Computed values

- K<sub>2</sub>PuCl<sub>4</sub>F<sub>2</sub> (C2/m): r2SCAN+rVV10 electron mass (along b) 10 m_e
- MnGeF<sub>6</sub> (P2<sub>1</sub>/c): r2SCAN+U electron mass (along b) 0.59 m_e, electron mass (at 2° from the normal to the ab plane) 0.60 m_e, electron mass (at 2° from a) 0.62 m_e
- Cs2RuCl2F4 (Fmmm, #69): r2SCAN meta-GGA electron mass (along a) 27 m_e
- LiNdP<sub>4</sub>O<sub>12</sub> (lithium neodymium tetraphosphate) (C2/c): r2SCAN meta-GGA electron mass (at 20° from [101]) 0.56 m_e, electron mass (along b) 0.58 m_e, electron mass (at 14° from [10−1]) 0.61 m_e
- MgSe<sub>2</sub> (Pnnm): r2SCAN meta-GGA electron mass (along a) 0.31 m_e, electron mass (along c) 0.48 m_e, electron mass (along b) 0.85 m_e
- KAuNpTe3 (Cmcm): r2SCAN+rVV10 electron mass (along a) 2.1 m_e, electron mass (along c) 4.2 m_e, electron mass (along b) 9.6 m_e
- C<sub>9</sub>H<sub>10</sub>BF<sub>4</sub>NO<sub>2</sub> (P-1): r2SCAN+rVV10 electron mass (at 12° from [1−10]) 5.5 m_e, electron mass (at 17° from [11−1]) 6.6 m_e, electron mass (at 13° from [111]) 16 m_e
- Cs2MnV2O6Br2 (Cmm2): r2SCAN+U electron mass (along a) 10 m_e, electron mass (along b) 26 m_e
- Tl<sub>2</sub>O<sub>2</sub>BrCl (Pmm2): r2SCAN+rVV10 electron mass (along a) 0.21 m_e, electron mass (along b) 0.26 m_e, electron mass (along c) 0.29 m_e
- Ca<sub>6</sub>Bi<sub>3</sub>P (C2/m): r2SCAN+rVV10 electron mass (along b) 0.13 m_e, electron mass (at 4° from c) 0.17 m_e, electron mass (at 4° from the normal to the bc plane) 0.27 m_e
- C<sub>16</sub>H<sub>17</sub>NO<sub>3</sub>S (P-1): r2SCAN+rVV10 electron mass (at 23° from the normal to the bc plane) 8.5 m_e, electron mass (at 7° from [011]) 15 m_e, electron mass (at 15° from [1−11]) 23 m_e
- SrPtO<sub>3</sub> (P6<sub>3</sub>mc): r2SCAN meta-GGA electron mass (in the ab plane) 5.0 m_e, electron mass (along c) 1.4 m_e